When Sr4Cu2WMoO12 (space group P4/m) (at 300 K) is calculated with r2SCAN meta-GGA, the 100 × F_cubic/F_harmonic at classical thermal displacements is 16, the percentage of the inverse lifetime of heat-carrying phonons due to four-phonon collisions is 12 and the percentage of lattice thermal conductivity from wave-like tunnelling is 24.

We ran HSE06 hybrid DFT on triclinic C₁₈H₄₂B₂₀ (space group P1̄) and found that its computed VBM–CBM gap is 5.72 eV.

We ran r2SCAN meta-GGA on Mn2CoGa (space group Imm2) and found that its square root of the a-axis mean-square displacement of Ga at 298 K is 0.074 angstrom, its b-axis RMS displacement of Ga at 298 K is 0.078 angstrom and its root-mean-square displacement of gallium along the c axis at 298 K is 0.080 angstrom.

We ran r²SCAN+rVV10 on I-4 ZnIn2Te4(100) on P42/mnm TiO2(110) and found that its separation work is 0.159 J/m², its closest atomic contact across the interface is 2.83 angstrom and its interfacial dipole shift is 0.278 eV.